{"compound": "monoclinic USe2Cl2", "space_group": "C2/m, No. 12", "method": "r2SCAN+rVV10", "in-plane effective electron mass m*e,∥ [m_e]": 14, "electron density-of-states effective mass [m_e]": 12, "CB effective density of states at 300 K [per cm³]": 1e+21, "energy of the next same-spin conduction band above the lowest conduction band [eV]": 0.00, "hole density-of-states effective mass [m_e]": 33, "VB effective density of states at 300 K [per cm³]": 4.7e+21}
{"compound": "orthorhombic LiAgUTe3", "space_group": "Cmcm, No. 63", "method": "r2SCAN+rVV10", "in-plane effective electron mass m*e,∥ [m_e]": 1.6, "electron density-of-states effective mass [m_e]": 2.5, "CB effective density of states at 300 K [per cm³]": 1e+20, "energy of the next same-spin conduction band above the lowest conduction band [eV]": 0.17, "mh [m_e]": 2.4, "in-plane effective mass of holes [m_e]": 1.6}
{"compound": "monoclinic CaMg2I6", "space_group": "C2/m, No. 12", "method": "r2SCAN+rVV10", "in-plane effective electron mass m*e,∥ [m_e]": 0.80, "electron density-of-states effective mass [m_e]": 3.0, "CB effective density of states at 300 K [per cm³]": 1.3e+20, "energy separation to the next conduction band [eV]": 0.13, "mh [m_e]": 1.1, "in-plane effective mass of holes [m_e]": 2.5}
{"compound": "monoclinic MgHSe", "space_group": "C2/m, No. 12", "method": "r2SCAN+rVV10", "in-plane effective electron mass m*e,∥ [m_e]": 0.25, "electron density-of-states effective mass [m_e]": 0.39, "CB effective density of states at 300 K [per cm³]": 6.2e+18, "energy separation to the next conduction band [eV]": 0.69, "mh [m_e]": 3.8, "in-plane effective mass of holes [m_e]": 3.4}
{"compound": "orthorhombic Li2PoO3", "space_group": "Cmme, No. 67", "method": "r2SCAN+rVV10", "in-plane effective electron mass m*e,∥ [m_e]": 1.1, "electron density-of-states effective mass [m_e]": 1.3, "CB effective density of states at 300 K [per cm³]": 3.8e+19, "energy separation to the next conduction band [eV]": 1.86, "mh [m_e]": 2.0, "in-plane effective mass of holes [m_e]": 1.6}
{"compound": "triclinic C22H28MnN4O6", "space_group": "P-1, No. 2", "method": "r2SCAN+rVV10", "in-plane effective electron mass m*e,∥ [m_e]": 8.6, "electron density-of-states effective mass [m_e]": 4.2, "CB effective density of states at 300 K [per cm³]": 2.1e+20, "energy of the next same-spin conduction band above the lowest conduction band [eV]": 0.36, "energy separation to the opposite-spin conduction band minimum [eV]": 0.01, "hole density-of-states effective mass [m_e]": 13}
{"compound": "MnZrS4", "space_group": "P2/m", "method": "r2SCAN+rVV10", "in-plane effective electron mass m*e,∥ [m_e]": 0.78, "electron density-of-states effective mass [m_e]": 2.7, "CB effective density of states at 300 K [per cm³]": 1.1e+20, "energy of the next same-spin conduction band above the lowest conduction band [eV]": 0.23, "mh [m_e]": 0.98, "in-plane effective mass of holes [m_e]": 1.9}
{"compound": "monoclinic Sc2PuCl6", "space_group": "C2/m, No. 12", "method": "r2SCAN+rVV10", "in-plane effective electron mass m*e,∥ [m_e]": 3.4, "electron density-of-states effective mass [m_e]": 7.8, "CB effective density of states at 300 K [per cm³]": 5.5e+20, "energy of the next same-spin conduction band above the lowest conduction band [eV]": 0.01, "mh [m_e]": 3.1, "in-plane effective mass of holes [m_e]": 4.0}